{"compound": "MnSeO4", "space_group": "R-3", "method": "r2SCAN+U+rVV10", "net moment per formula unit [μB]": 0.00}
{"compound": "Pt4Cu4Al", "space_group": "I4/mmm", "method": "r2SCAN meta-GGA", "net moment per formula unit [μB]": 0.00}
{"compound": "Tm2Au2In", "space_group": "P4/mbm", "method": "HSE06 hybrid DFT", "remark": "other calculations of this phase find no net moment", "net moment per formula unit [μB]": 4.25}
{"compound": "MgHg2CdSe4", "space_group": "I-42m", "method": "r2SCAN+rVV10", "net moment per formula unit [μB]": 0.00}
{"compound": "Cs2PbSn", "space_group": "Ibca", "method": "r2SCAN+rVV10", "net moment per formula unit [μB]": 0.00}
{"compound": "MoPtMn2", "space_group": "F-43m", "method": "WC", "remark": "another spin order may be lower", "net moment per formula unit [μB]": 4.83}
{"compound": "Al2WN4", "space_group": "Pc", "method": "r2SCAN meta-GGA", "net moment per formula unit [μB]": 0.00}
{"compound": "Na2PuHfS4", "space_group": "P2/m", "method": "r2SCAN meta-GGA", "net moment per formula unit [μB]": 0.00}
{"compound": "Cs3Mo2Br9", "space_group": "R3m", "method": "r2SCAN meta-GGA", "net moment per formula unit [μB]": 6.00}
{"compound": "GaAsO4", "space_group": "P-421m", "method": "r2SCAN+rVV10", "net moment per formula unit [μB]": 0.00}
{"compound": "BaFe2HfO6", "space_group": "R32", "method": "DFT (PBEsol)", "remark": "another spin order may be lower", "net moment per formula unit [μB]": 6.06}
{"compound": "ScCoAgZn", "space_group": "Imm2", "method": "r2SCAN meta-GGA", "remark": "another spin order may be lower", "net moment per formula unit [μB]": 1.12}
{"compound": "TiCl2", "space_group": "P-3m1", "method": "LDA+U", "net moment per formula unit [μB]": 0.00}
{"compound": "SrTa2O6", "space_group": "P-31m", "method": "r2SCAN+rVV10", "net moment per formula unit [μB]": 0.00}
{"compound": "CdZn", "space_group": "Pnma", "method": "r2SCAN meta-GGA", "net moment per formula unit [μB]": 0.00}
{"compound": "CoAl", "space_group": "P3m1", "method": "WC", "remark": "another spin order may be lower", "net moment per formula unit [μB]": 1.12}